Simulation summary

Within PET-OMAD-S (machine-learned potential), L10 AuCu is found to have a frequency of the lowest Γ-point optical mode (negative values denote imaginary frequencies) of 145.4 cm-1, an αV/3 (300 K) of 16.97 ×10⁻⁶ K⁻¹, a heat-capacity-weighted average of the mode Grüneisen parameters at room temperature of 2.774, a molar heat capacity at constant pressure and 300 K of 50.32 J/(mol K) and a 298.15 K entropy of 81.38 J/(mol K). When AuCu (phase not stated) is measured, the heat capacity is 11.9 cal/(mol K) (298.15 K) and the standard entropy is 19.1 cal/(mol K) (298.15 K). When AuCu (ordered, face-centred tetragonal, P4/mmm) is measured, the linear thermal expansion coefficient is 13.3 10⁻⁶/K (293 K).
KBSe3 (Cc) was studied in PET-MAD, harmonic (on a structure that the potential relaxed and DFT didn't), where its upper-to-lower edge frequency ratio of the lowest phonon band gap (machine-learning potential, 1 if no gap) equals 1.14, its zero-point vibrational energy (ZPVE) from a machine-learning interatomic potential equals 40.2 meV per atom, its S_vib (298 K, MLIP) equals 178.0 J/(mol K) and its harmonic heat capacity at 298 K by a learned potential equals 109.5 J/(mol K).
Within PET-OMAD-S (machine-learned potential), NbW3 (Fm-3m) is found to have an αV/3 (300 K) of 5.064 ×10⁻⁶ K⁻¹, a heat-capacity-weighted average of the mode Grüneisen parameters at room temperature of 1.606, a molar heat capacity at constant pressure and 300 K of 95.16 J/(mol K) and a 298.15 K entropy of 130.76 J/(mol K).
NaAlF4 (Pnma) was studied in a learned potential, harmonic, at constant volume, on a structure that the potential relaxed and DFT didn't, where its harmonic heat capacity at 298 K by a learned potential equals 118.2 J/(mol K).